DFT results

## monoclinic Bi₂MgO₄ (C2/m, monoclinic)
DFT (r2SCAN) results
second-order elastic constant C11: 106 GPa
second-order elastic constant C12: 15.0 GPa
second-order elastic constant C13: 33.0 GPa
second-order elastic constant C22: 177 GPa
second-order elastic constant C23: 43.1 GPa
second-order elastic constant C33: 87.3 GPa

## Ag6V2O5(AsO4)2 (C2/c)
DFT (r2SCAN) results
F_vib(50 K): 59 meV/atom
F_vib(100 K): 54 meV/atom
F_vib(200 K): 38 meV/atom
F_vib(298 K): 13 meV/atom
F_vib(600 K): -99 meV/atom
F_vib(1000 K): -304 meV/atom

## orthorhombic RbSeF₅ (Pnma, orthorhombic)
hybrid DFT (HSE06) results
calculated electronic band gap: 6.27 eV

## HfZr2Pd4Sb4 (I-42m), 121Sb Mössbauer spectrum
DFT (r2SCAN) results
mean isomer shift δ with respect to InSb: 1.73 mm/s

## monoclinic Tl₂MoO₄ (C2, monoclinic)
r2SCAN+rVV10 results
formation enthalpy: -1.68 eV atom⁻¹

## tetragonal Y₂NiRh (P4/mmm, tetragonal)
DFT (r2SCAN) results
imaginary dielectric function ε2 (interband only) at 3 eV: 10
imaginary dielectric function ε2 (interband only) at 5 eV: 9.3

## cubic ScFe₄In (F-43m, cubic)
DFT (r2SCAN) results
λ_dip (reflectance): 460 nm
reflectance at the local minimum of the reflection spectrum: 46 %

## monoclinic ScZr₂ (C2/m, monoclinic)
DFT (r2SCAN) results
EFG tensor eigenvalue Vzz for Sc: 1.55 ×10²¹ V/m²
EFG asymmetry (Sc): 0.71
magnitude of CQ(Sc): 8.27 MHz
frequency of the uppermost Sc NQR line: 1.68 MHz

## RbEuP4O12 (P21/c)
r2SCAN shifted to the HSE06 gap results
589 nm refractive index along an indicatrix axis inclined at 61° to a: 1.57
index of refraction at 589 nm for light polarized 26° from the c-axis: 1.60
refractive index nb at 589 nm: 1.60

## orthorhombic Hf₂Sn (Pnma, orthorhombic)
DFT (r2SCAN) results
N(EF) with SOC: 0.65 per eV per atom

## Zn4Ga3Al (C2/m)
DFT (r2SCAN) results
optical absorption per unit volume of a small spherical particle in water between 400 and 700 nm: 5.4 μm²/μm³
optical absorption per unit volume of a small spherical particle in water between 700 and 1350 nm: 1.9 μm²/μm³

## orthorhombic ZrCoZn₂ (Cmcm, orthorhombic)
DFT (r2SCAN) results
DOS(EF): 0.70 per eV per atom

## rhombohedral Co₂AgSi₄ (R-3m, rhombohedral)
PET-OMat-S (machine-learned potential) results
remark: without LO-TO splitting
highest Γ-point phonon frequency: 360 cm-1

## monoclinic LiFeBr₂I₂ (C2, monoclinic)
hybrid DFT (HSE06) results
mean atomic volume: 39.3 A^3/atom

## orthorhombic Ba₂GeSiBN (Imm2, orthorhombic)
r2SCAN+rVV10 results
mean atomic volume: 24.6 A^3/atom

## MgCdTe2 (R3m)
r2SCAN + spin-orbit coupling results
ratio of a-axis electrical conductivity to relaxation time at 900 K without doping: 0.00018 ×10¹⁸ per Ω m s
intrinsic σ/τ along c at 900 K: 0.00012 ×10¹⁸ per Ω m s

## monoclinic Mg₈Pt₂Au (C2/m, monoclinic)
DFT (r2SCAN) results
real part of the relative permittivity at 633 nm: -17
absorptive part ε2 of the complex permittivity for 633 nm light: 16

## Y8AsP3S4 (R-3m)
DFT (r2SCAN) results
remark: metallic, and in good metals electrons carry most of the heat
bulk/shear modulus ratio: 1.48
longitudinal speed of sound: 6.07 km/s
vt: 3.62 km/s
Debye-averaged speed of sound: 4.01 km/s
Debye temperature: 424 K
minimum lattice thermal conductivity: 0.93 W/(m·K)

## monoclinic Rb₃PmTb₂Te₆ (C2/m, monoclinic)
r2SCAN+rVV10 results
formation enthalpy: -1.66 eV atom⁻¹

## SrHf0.375Sn0.625O3 (I4/mcm), random alloy
hybrid DFT (HSE06) results
remark: The cell didn't keep the structure that is given, since the atoms of one kind of site moved 0.32 Å together, so its values are those of a distorted form
calculated Eg^SOC: 4.60 eV
calculated minimum direct band gap: 4.78 eV

## trigonal NaGa₃SnP₄ (P3m1, trigonal)
hybrid DFT (HSE06) results
magnetic moment per atom: 0.00 μ_B/atom

## rhombohedral TiW₂Nb₃C₃ (R3, rhombohedral)
DFT (r2SCAN) results
formation enthalpy: -0.51 eV atom⁻¹

## InAl4PAs4 (R3m)
DFT-PBEsol results
softest optical mode frequency at q = 0 (negative if unstable): 38.11 cm-1

## orthorhombic Zn(VO)₂(PO₄)₂ (Fdd2, orthorhombic)
r2SCAN+U results
calculated Eg (nonpolar reference): 1.05 eV

## tetragonal Rb₂CdGeTe₄ (I-42m, tetragonal)
AFQMC on cohesion (against r2SCAN+rVV10) results
AFQMC correction to the cohesive energy: -0.13 eV atom⁻¹

## monoclinic K₂AgUCl₈ (P2/m, monoclinic)
hybrid DFT (HSE06) results
size of the largest magnetic moment inside any uranium atomic sphere: 1.06 μ_B

## tetragonal Cu₁₅Ga (P4/mmm, tetragonal)
DFT (r2SCAN) results
unscreened Drude plasma frequency ħω_p: 7.95 eV
minimum unscreened plasma energy over polarizations: 7.78 eV
lowest plasmon energy ħω_pl: 10.62 eV
localised surface plasmon Q factor (−ε1/ε2) for 633 nm light: 1.7
absorptance averaged over the solar spectrum in the opaque limit: 19 %
T_lum (film thickness 10 nm): 40 %

## hexagonal V₆Sn₂C (P-62m, hexagonal)
r2SCAN + spin-orbit coupling results
MCA constant: 0.18 MJ/m³
magnetocrystalline anisotropy energy: 0.025 meV per magnetic atom

## tetragonal Ba₂Ag₃Zn₄Sn (P-4m2, tetragonal)
DFT (r2SCAN) results
width of the energy range where the principal components of Re ε differ in sign: 0.00 eV
mean interband ε″ (800–2500 nm): 43

## cryolite-type Na₃CuF₆
DFT (r2SCAN) results
electron band mass: 18.00 m_0

## rhombohedral RbBe₂MoF₈ (R-3, rhombohedral)
r2SCAN+U results
hole effective mass mh* in the (001) plane: 34 m_0

## P42/nmc HfO2(100) on Pnma CaTiO3(010)
r2SCAN+rVV10 results
work of separation per unit area: 2.07 J/m^2
shortest interatomic distance across the interface: 1.93 angstrom
interfacial dipole shift: -0.729 eV